1. Co4Mn3Ge (space group I4/mmm): r2SCAN+DMFT at 600 K with a fixed double counting daylight transmittance of a metal's 10 nm film by DMFT 18 %, paramagnet's gap in DMFT's optics 0.0 eV, weight of the conductivity under 0.5 eV by DMFT, as a share of the bands' 39 %, absorption coefficient at 5000 nm by DMFT 22.2 per μm, reflectance at 5000 nm by DMFT 80 %, solar absorptance of a flat surface by DMFT 36.5 %